Calculated properties

r²SCAN+rVV10 predicts that Rb2LiAlSb2 [Ibam] has a band centre from the valence band top (filled shells, Sb 5p) of -1.47 eV.
r²SCAN gives RaLa<sub>4</sub>Ti<sub>4</sub>O<sub>15</sub> [P-3c1, #165] an electronic permittivity of 5.60, a lowest optical vibration at Γ of 43 cm⁻¹, a highest vibration at Γ, with the longitudinal shift of 750 cm⁻¹ and a mean frequency of the polar vibrations of 96 cm⁻¹.
r²SCAN+rVV10 gives Rb<sub>5</sub>Pa<sub>3</sub>Te<sub>8</sub> [R-3m, #166] a volume of 40.0 Å³/atom.
r²SCAN gives MgRhIr<sub>2</sub>B [P4/mmm, #123] a states at the Fermi level per eV per atom of its element (Rh 4d) of 0.58, a states at the Fermi level per eV per atom of its element (Ir 5d) of 0.57 and a states at the Fermi level per eV per atom of its element (B 2p) of 0.035.